Calculated properties

tetragonal RuCu₃Ni₅ (I4̄m2); r2SCAN; D(E) averaged from about 0.2 eV below to about 0.2 eV above EF: 1.093 states/eV per atom; near-EF spin polarization: -68.34 %; largest single-site spin moment (m_max): 1.658 Bohr magnetons
cubic InCr₄S₈ (F4̄3m); r2SCAN; real part of the dielectric function at 633 nm: 9.0; imaginary relative permittivity (2nk) at 633 nm: 4.2
rutile zinc fluoride; B3LYP (remark: of the electrons alone, at long wavelengths); index of refraction: 1.52; optical anisotropy Δn: 0.0335; vs lab value: refractive index 1.497 (rutile, single crystal)
Zr4InN (P2/m); r2SCAN; CIE 1976 lightness: 76; CIELAB a* (+ red, − green): 1; b* coordinate in CIELAB colour space: 1; CIE 1976 a,b chroma: 2
cubic Li₂AgPb (F4̄3m); r2SCAN; average QTAIM charge of Li: 0.86 e; average QTAIM charge of Ag: -0.79 e; average QTAIM charge of Pb: -0.93 e
Rb6OBr4 (R-3c); r2SCAN+rVV10 (remark: without LO-TO splitting); highest Γ-point phonon frequency: 269 1/cm
gallium nitride, Co-on-Ga substitution; HSE06; emission bandwidth at room temperature for electron capture by a center of charge 0: 0.48 eV
amorphous Hf31Y29Zr26Al14 oxide; r2SCAN+rVV10 (remark: a learned potential made the glass); harmonic heat capacity at 500 K: 0.453 kJ/(kg K); harmonic heat capacity at 600 K: 0.468 kJ/(kg K)
triclinic C₁₃H₁₆N₄O₄S (P1̄); r2SCAN+rVV10 shifted to the HSE06 gap; computed absorption onset relative to the band gap: 0.01 eV; E_onset (direct absorption, α = 10/μm): 4.10 eV; optical absorption coefficient for vertical transitions at a wavelength of 589 nm: 0.00 per μm; ideal solar cell efficiency for a 0.5 μm thick absorber with direct absorption only: 6.4 %
rock-salt lead polonide; r2SCAN+rVV10 (remark: without LO-TO splitting); highest Γ-point phonon frequency: 18 1/cm
non-crystalline 46HfO2–36SiO2–18ZrO2 (mol%); r2SCAN with HSE06's shift (remark: a learned potential made the glass); computed Tauc optical gap: 5.594 eV; optical constant n at 633 nm: 1.885
monoclinic C₅H₆BiCl₄N (Cc); r2SCAN and r2SCAN+rVV10; static dielectric constant: 7.2
double perovskite Ca₂FeReO₆ (101̄), a half-occupied layer of O termination above a half-occupied layer of O, O, Ca₂FeRe, O, 2 O, 2 O and O; r2SCAN; surface formation energy: 1.07 J/m²
monoclinic CuPtCo₂O₄ (P2/c), at 4 gigapascals; PBEsol (remark: doubtful: two programs disagree under PBEsol); D(E) averaged from about 0.4 eV below to about 0.4 eV above EF: 0.532 states/eV per atom
triclinic copper metavanadate (P1̄); PBEsol+U; static dielectric constant: 12.2
Sr3VSi2O8 (P-3m1); r2SCAN+SOC; V orbital moment for magnetization along the a axis: -0.025 Bohr magnetons
Sc2SiGe (Amm2), +1.12% shear strain between [010] and [001]; PET-OMAD-S (machine-learned potential) (remark: without LO-TO splitting); highest Γ-point phonon frequency: 340 1/cm
monoclinic BaSr₂Tl₃S₃Cl₃ (Cm), (001)-plane biaxial strain: -1%; r2SCAN; static dielectric constant: 10.0
Au(111)/baddeleyite-structured ZrO₂(001); r2SCAN+rVV10 with HSE06 band edges; barrier height ΦBn: 1.75 eV; vs lab value: Au on ZrO2: Schottky barrier for electrons 3.5 eV (ALD film on (100) Si, internal photoemission)
orthorhombic Si₂(CN₂)N₂ (Aea2), In-on-C substitution; r2SCAN with HSE06 band edges (remark: further charges may be stable); E_ZPL (electron capture, initial charge 0): 3.44 eV; mean energy of the phonons coupled to electron capture by a center of charge 0: 72 meV; PL peak position for radiative electron capture by the 0 charge state: 2.63 eV; emission bandwidth at room temperature for electron capture by a center of charge 0: 0.60 eV
La2Fe (Pnma); r2SCAN; N_5d(EF) of La in states/(eV·La atom): 0.72; N_4f(EF) of La in states/(eV·La atom): 0.085; N_3d(EF) of Fe in states/(eV·Fe atom): 0.55
monoclinic Y₆Ge₂PTe₃ (C2/m); r2SCAN+rVV10; N(EF) with SOC: 0.20 per eV per atom
trigonal BiHfSbO₆ (P3̄1c); r2SCAN; energy above the convex hull: 78 meV per atom; E_coh per atom: 5.34 eV per atom; D_calc: 8.07 g/cm³; energy of formation including the spin-orbit interaction: -2.133 eV per atom
orthorhombic MnCoAl₁₂ (Amm2); r2SCAN; elastic tensor component C11: 173 GPa; elastic tensor component C12: 51.2 GPa; elastic tensor component C13: 83.5 GPa; elastic tensor component C22: 236 GPa; elastic tensor component C23: 44.0 GPa; elastic tensor component C33: 200 GPa